Calculated properties

| compound | space group | functional | remark | result |
|---|---|---|---|---|
| Ga6P5As | P3m1 | PBE | - | volume of the conventional unit cell 256.3 Å³; number of atoms in the cell 12 |
| MgTaCo2 | Fm-3m | N12 | - | unit cell volume (Z = 4) 211.0 Å³ |
| C7H5IO2 | P21 | rVV10 | - | volume of the conventional unit cell 350.4 Å³; number of atoms in the cell 30; volume per atom 11.68 Å³ |
| InGa2AlP4 | I-42m | r²SCAN+SOC | - | cell volume (16 atoms) 345.3 Å³ |
| AlB2SbAs2 | Cm | r²SCAN | doubtful: it relaxed to a cell whose proportions differ from the given one's by over 8% | cell volume V 216.2 Å³; number of formula units Z 2; volume per atom 18.02 Å³ |
| aurostibite (gold diantimonide) | - | PET-OMAD-S (machine-learned potential) | - | unit cell volume (Z = 4) 297.1 Å³; volume per atom 24.76 Å³ |
| LaZnAs | P63/mmc | HSE06 | - | conventional cell volume (Z = 2) 135.0 Å³ |
| Pd6In2BiSb | P-6m2 | optPBE-vdW | - | conventional cell volume 202.4 Å³; number of atoms in the cell 10; volume per atom 20.24 Å³ |
| Rb3KFe2O8 | P-3m1 | r²SCAN+U | - | unit cell volume 255.8 Å³; number of formula units Z 1 |
| Pd2AuBi | Fm-3m | PBEsol | - | conventional cell volume (Z = 4) 283.5 Å³ |
| NaLi2AcP2 | P-3m1 | PET-OMat-S (machine-learned potential) | - | volume of the unit cell 122.0 Å³; number of atoms in the cell 6; volume per atom 20.34 Å³ |
| TiO2 | Cmc21 | PBEsol | - | unit cell volume (24 atoms) 577.0 Å³; volume per atom 24.04 Å³ |
| GaHfN | Pm | r²SCAN | - | unit cell volume (Z = 24) 1007 Å³ |
| Rh5CuIn6 | P2/m | r²SCAN | - | unit-cell volume (Z = 1) 198.0 Å³ |
| ZrPtP2Cl2 | P2/m | PBE | - | unit cell volume 126.3 Å³; number of formula units Z 1 |
| Rb3LaCl6 | Fm-3m | r²SCAN | - | unit cell volume (Z = 4) 1600 Å³ |
| Cr2CAs | R-3m | r²SCAN | - | cell volume (hexagonal axes) 144.7 Å³; number of formula units Z 3 |
| Sr23PbHf4O32 | Cmmm | r²SCAN0 | - | unit cell volume (120 atoms) 2059 Å³ |
| CsZnBi | P4/nmm | r²SCAN | - | volume of the conventional unit cell (Z = 2) 216.1 Å³ |
| Cr3Mn3In2 | P4mm | r²SCAN | - | unit cell volume 132.6 Å³; number of formula units Z 1 |
| AgBiP2S6 | R3 | r²SCAN+rVV10 | - | unit cell volume (hexagonal axes, Z = 3) 681.3 Å³ |
| Hf2PbGeO8 | Cmm2 | PET-OMat-S (machine-learned potential) | - | unit cell volume (24 atoms) 297.8 Å³ |
| ZrTi3TaN5 | I4mm | PBE | - | volume of the unit cell (20 atoms) 208.2 Å³ |
| double perovskite Cs2NaInBr6 | - | r²SCAN+D3(BJ) | - | unit-cell volume (Z = 4) 1360 Å³ |
| In3GaAlP5 | R3m | vdW-DF3-opt2 | - | volume of the unit cell (hexagonal axes, 30 atoms) 711.1 Å³ |
| Ca2CoRh2Ir2B4 | Fmmm | r²SCAN | - | conventional cell volume 574.2 Å³; number of atoms in the cell 44 |
| 4H-SiC | P63mc | vdW-DF-C09 | - | cell volume V 84.61 Å³; number of atoms in the cell 8 |
| Sc2PSe | P4/mmm | TPSS | - | volume of the conventional unit cell 77.89 Å³; number of atoms in the cell 4 |
| BaTiO3 | C2/c | PBEsol | - | unit cell volume (Z = 8) 698.3 Å³ |
| LiYS2 | R-3m | MACE-MPA-0+D3(BJ) (machine-learned potential) | - | cell volume (hexagonal axes, 12 atoms) 232.5 Å³ |
| InAl2SbAs2 | Imm2 | r²SCAN | - | unit cell volume (12 atoms) 320.0 Å³; volume per atom 26.66 Å³ |
| CsNbOBrCl3 | P1 | r²SCAN | - | unit cell volume 204.5 Å³; number of atoms in the cell 7 |